compound & symmetry & system & theory & remark & result & measured \\
\hline
rhombohedral KNbO3 & R3m & -0.75% uniaxial strain along [1-100] & PBEsol & - & static permittivity 175.5 & unstrained KNbO3 (perovskite, Amm2): static permittivity 700 (298 K) \\
cubic Ir2P (100)/monoclinic Gd3BiO3 (100) & - & - & r²SCAN+rVV10 with HSE06 band edges & this method failed a lab check: a barrier's change between two metals on one substrate; 4f levels left out & electron barrier 1.00 eV; hole barrier -0.38 eV & - \\
Sr2EuMoO6 & C2/m, monoclinic & - & r²SCAN & - & magnetisation 0.57 T; spin polarisation at Fermi level 100 % & - \\
Y5Al3C4 & P4/mbm, tetragonal & - & r²SCAN & - & vibrational free energy (50 K) 54 meV/atom; vibrational free energy (100 K) 52 meV/atom; vibrational free energy (200 K) 41 meV/atom; vibrational free energy (298 K) 22 meV/atom; vibrational free energy (600 K) -76 meV/atom; vibrational free energy (1000 K) -263 meV/atom & - \\
Ba2MgNpS5 & Cmc21 & - & r²SCAN+rVV10 shifted to the HSE06 gap & - & theoretical onset above band gap 0.07 eV; onset of direct absorption at 10 per μm 3.36 eV; direct absorption at 589 nm 0.00 per μm; efficiency of an ideal solar cell 0.5 μm thick by direct absorption 8.2 % & - \\
YInS2 & R3m, rhombohedral & free carriers (electrons) & r²SCAN+SOC & The undoped crystal's own electrons and holes change the coefficient by 10 μV/K or more up to 10¹⁸ per cm³ at 900 K, and the second set's often at heavier doping and lower temperature too. Those values hang on the gap, and on giving electrons and holes the same relaxation time. r2SCAN usually makes a gap too narrow. HSE06 gives these bands a gap of 1.46 eV & Seebeck coefficient at 900 K (doping 1e+18 per cm³) -711 μV/K; Seebeck coefficient at 900 K (doping 1e+19 per cm³) -556 μV/K; Seebeck coefficient at 900 K (doping 1e+20 per cm³) -360 μV/K; Seebeck coefficient at 900 K (doping 1e+21 per cm³) -179 μV/K & - \\
In4Al3P5As2 & R3m, rhombohedral & +3% [11-20] uniaxial strain & PBEsol & - & volume 24.2 Å³/atom & - \\
GaSbO4 & P21/c, monoclinic & temp. 600 K & r²SCAN & - & lattice thermal conductivity 9.1 W/(m K); isotopically pure lattice thermal conductivity 9.1 W/(m K); lattice thermal conductivity in 100 nm grains 6.9 W/(m K); lattice thermal diffusivity 2.6 mm²/s; isochoric heat capacity 3.48 MJ/(m³ K); heat capacity weighted anharmonic linewidth percent of frequency 2.6 & - \\
Ba2AlGe3 & Fmmm, orthorhombic & - & r²SCAN & - & resistivity times mean free path along worst axis 61.8 ×10⁻¹⁶ Ω m² & - \\
BaAu2F8 & I-4, tetragonal & - & r²SCAN & - & electron density of states mass 14 m_e; effective density of conduction states at 300 K 1.3e+21 per cm³; distance to the next conduction band 0.01 eV; hole mass 38 m_e; hole density of states mass 21 m_e; effective density of valence states at 300 K 2.4e+21 per cm³ & - \\
Pb3SnSe2S2 & C2/m, monoclinic & - & r²SCAN+rVV10 & - & energy of mixing from Pb3SnS4 and Pb3SnSe4 in the C2/m structure 6.769 meV/atom & - \\
orthorhombic BeSiN2 & Pna21, orthorhombic & - & r²SCAN & - & distance to the next valence band 0.00 eV & - \\
ErYAl2O6 & Pmc21 & - & r²SCAN & - & lattice thermal conductivity in its best direction at 300 K by the Boltzmann equation in r2SCAN 9.92 W/(m K) & - \\
La4In2O & I4/mmm, tetragonal & - & HSE06 & - & elastic constant C33 80.73 GPa; elastic constant C44 21.17 GPa; Poisson's ratio (Hill average) 0.280; longitudinal speed of sound in a polycrystal 3.895 km/s; transverse speed of sound in a polycrystal 2.152 km/s; elastic Debye temperature 229.2 K & - \\
ScI3 & R-3, rhombohedral & (0001) in-plane biaxial strain of +3%, no out-of-plane cell relaxation & rVV10 & - & energy relative to the unstrained cell 8.877 meV/atom; mean in-plane stress, positive in tension 1.150 GPa & - \\
NdTeF & P4/nmm, tetragonal & - & r²SCAN & - & volume 22.4 Å³/atom & - \\
monoclinic Bi2O3 (11-1) on tetragonal ZrO2 (101) & - & - & r²SCAN+rVV10 with HSE06 band edges & - & valence offset (film less substrate) 1.46 eV & - \\
Ba5Sb2AsO & Cmc21, orthorhombic & - & r²SCAN+rVV10 & - & hole mass (along c) 0.53 m_e; hole mass (along a) 3.1 m_e; hole mass (along b) 7.0 m_e & - \\
AcAuGe & P63/mmc, hexagonal & - & r²SCAN & - & nearest neighbours (Au–Ge) 2.63 Å; nearest neighbours (Ac–Au) 3.41 Å & - \\
a-Sn0.42Ga0.38Zn0.2O1.61 & - & - & r²SCAN+rVV10 & a learned potential made the glass & density 6.001 g/cm³; Young's modulus 126.441 GPa; mean coordination of the cations 5.167; mean bond length 1.997 Å; formation energy -1.817 eV/atom & - \\
fluorite-type PtSn2 & Fm-3m & +2.25% shear strain between [110] and [001] & PBEsol & - & theoretical band gap 0.00 eV & - \\
CaZn3 & Pnma, orthorhombic & - & r²SCAN & - & width of hyperbolic range 0.00 eV; mean interband ε2 from 800 to 2500 nm 46 & - \\
ScZr2Cu2 & P4/mbm, tetragonal & - & r²SCAN & - & shear modulus 31.8 GPa; Young's modulus 86.8 GPa; Poisson ratio 0.37; density 6.31 g/cm³; hydrostatic bulk modulus 109 GPa; universal anisotropy index 0.67 & - \\
TiTe & I41md, tetragonal & using the HfTe cell parameters & rev-vdW-DF2 & without LO-TO splitting & top optical phonon 206 cm-1 & - \\